With r2SCAN+DMFT at 600 K with a fixed double counting, we obtain for B2FeMn3 [Fmm2, no. 42] (double counting: fixed, bands: r2scan, kelvin: 600) a spectral weight on magnetic ions normalised to the total at the poorer edge of the DMFT energy gap, assigned 0 if there is no gap or a broad band sets it of 0.00 %.